Calculated properties

crystal, symmetry, functional, result
triclinic C14H14Mn2N2O16P2, "P-1, no. 2", r²SCAN+rVV10, in-plane conduction-band effective mass 1.5 mₑ; m*_DOS (electrons) 3.2 mₑ; effective DOS Nc (T = 300 K) 1.4e+20 cm⁻³; energy difference from the first conduction band to the next with the same spin 0.03 eV; effective hole mass for density of states calculations 12 mₑ; Nv at 300 K 1e+21 cm⁻³
monoclinic MgPSeS2, "C2/m, no. 12", r²SCAN+rVV10, in-plane conduction-band effective mass 0.45 mₑ; m*_DOS (electrons) 1.4 mₑ; effective DOS Nc (T = 300 K) 4.2e+19 cm⁻³; energy difference between the first and second conduction bands 0.12 eV; hole effective mass 1.0 mₑ; in-plane hole effective mass 0.71 mₑ
monoclinic SrAs2O4, "C2, no. 5", r²SCAN+rVV10, in-plane conduction-band effective mass 1.1 mₑ; m*_DOS (electrons) 2.6 mₑ; effective DOS Nc (T = 300 K) 1e+20 cm⁻³; energy difference between the first and second conduction bands 0.08 eV; hole effective mass 2.9 mₑ; in-plane hole effective mass 3.8 mₑ